Calculations on Al4GaInN5As (Cm, no. 8) with HSE06 yield a V/N of 12.9 Å^3/atom. Calculations on Ga4Ru4Ca3 (I-43m, no. 217) with r2SCAN yield a NN Ru–Ga separation of 2.41 angstrom and a NN Ca–Ga separation of 3.14 angstrom. Calculations on WCa2O5 (C2, no. 5) with r2SCAN yield a ΔE(VB1–VB2) of 0.27 eV. With r2SCAN+rVV10 with HSE06 band edges, we obtain for the Ta(110)/GaSe monolayer junction (remark: the sheet didn't stay whole; this method failed a lab check: a barrier's change between two contacts, against spectra) an electron barrier height of 1.741 eV and a hole barrier height of 1.247 eV. Calculations on SO3 (Ama2) with r2SCAN+rVV10 yield a pressure derivative of the band gap of 8.6 meV/GPa, a computed change in band gap per unit volumetric strain of -0.16 eV, a computed rate of change of the minimum vertical gap with the natural logarithm of volume of -0.97 eV and a bulk modulus B of 18.2 GPa. With HSE06, we obtain for the (001) face of InAsSe (Pnma, no. 62) (terminated by Se over In, from the bulk band edges) a surface EA of 4.17 eV. With r2SCAN, we obtain for ThCr2Si2-type Co2SrSi2 an optical dielectric constant (real part, 633 nm) of 3.3 and an imaginary part of the dielectric constant at a wavelength of 633 nm of 13. Calculations on NaRbTeCl6 (P312, no. 149) (-2.4% uniaxial strain parallel to [1-100]) with r2SCAN yield a V/N of 33.4 Å^3/atom. Calculations on Mn2AsTe (P-6m2, no. 187) with r2SCAN yield an E_form of -0.40 eV per atom. Calculations on the (01-15) face of V2Sr2BaO8 (R-3m, no. 166) (terminated by 3 O over O, from the bulk band edges) with r2SCAN yield a VBM depth below vacuum of 6.90 eV. Calculations on CdTlSF (R-3m, no. 166) with r2SCAN+rVV10 yield a conduction-band effective mass of 0.32 m_0. Calculations on ilmenite-type TlSbO3 with r2SCAN+rVV10 yield an average self-force constant of Tl of 53 N/m, an average self-force constant of Sb of 577 N/m and an average self-force constant of O of 222 N/m. With r2SCAN+rVV10, we obtain for the (10-14) face of PrTlTe2 (R-3m, no. 166) (terminated by Te over TlPr, from the bulk band edges) (remark: 4f levels left out) a VBM depth below vacuum of 4.16 eV. Calculations on ZnBaGe (P63/mmc, no. 194) with HSE06 + spin-orbit coupling yield a thermoelectric power of the undoped crystal parallel to the a axis at 300 K of 2 μV/K, a thermoelectric power of the undoped crystal parallel to the a axis at 900 K of 10 μV/K, an intrinsic S_cc(300 K) of -28 μV/K, an intrinsic S_cc(600 K) of -53 μV/K and an intrinsic S_cc(900 K) of -72 μV/K. Calculations on Co4TaYB4 (P4/mmm, no. 123) with r2SCAN yield an interband contribution to ε_2 at 3 eV of 13 and an interband contribution to ε_2 at 5 eV of 8.5. With r2SCAN, we obtain for La2BaO4 (Fd-3m, no. 227) a shear modulus G of 27.7 GPa, a Young's modulus of 75.7 GPa, a Poisson coefficient of 0.36, a D_calc of 5.51 g cm⁻³, a bulk modulus B of 92.8 GPa and a universal anisotropy factor A_U of 0.71. Calculations on TiFeNaS3 (P21/m, no. 11) with r2SCAN yield a ΔE_hull of 10 meV per atom, a cohesive energy per atom of 4.46 eV per atom and a D_calc of 3.25 g cm⁻³. Calculations on Hf3SSe4Te (P3m1, no. 156) (+0.5% uniaxial strain parallel to [11-20]) with rVV10 yield a frequency of the lowest Γ-point optical mode (negative values denote imaginary frequencies) of 17.80 1/cm. Calculations on RuCr4Ta5 (P4/mmm, no. 123) with r2SCAN yield a reflectance (λ = 450 nm) of 55 %, a reflectance (λ = 550 nm) of 54 %, a reflectance (λ = 633 nm) of 54 % and a reflectance (λ = 650 nm) of 54 %. With rigid-ion Morse (force field), we obtain for BaMgO2 (P4/nmm) a V/N of 15.2 Å^3/atom. With r2SCAN, we obtain for CuFeZr2 (P4/mmm, no. 123) a reflectance (λ = 450 nm) of 50 %, a reflectance (λ = 550 nm) of 51 %, a reflectance (λ = 633 nm) of 52 % and a reflectance (λ = 650 nm) of 52 %. Calculations on SmIr2P2 (P4/nmm) with r2SCAN yield an E_form of -1.13 eV per atom. Calculations on BaCdC2O6 (R-3, no. 148) with r2SCAN shifted to the HSE06 gap yield a RI (long-wavelength limit) of 1.67, an optical permittivity ε_opt of 2.78, an index of refraction at 589 nm of 1.69, a long-wavelength birefringence of 0.155, a birefringence Δn at 589 nm of 0.164 and an Abbe's number of 57. Calculations on Ir3Rh2Co2 (C2/m, no. 12) with r2SCAN (remark: metallic, and in good metals electrons carry most of the heat) yield a ratio of bulk to shear moduli (K/G) of 1.77, a longitudinal wave velocity of 5.58 km s⁻¹, a transverse sound velocity of 3.17 km s⁻¹, a mean acoustic wave velocity of 3.52 km s⁻¹, a θ_Debye of 443 K and a κ_min of 1.2 W m-1 K-1.